Computed values

ZnAlCr₄S₈ (F-43m), temperature: 300 K; r2SCAN; median free path (heat carriers) 150 nm; median speed (heat carriers) 3.4 km/s; median lifetime (heat carriers) 38 ps
C₆H₁₀O₆ (C2), external pressure of 4 GPa; r2SCAN; hole mass (harmonic mean over directions) 2.121 m_e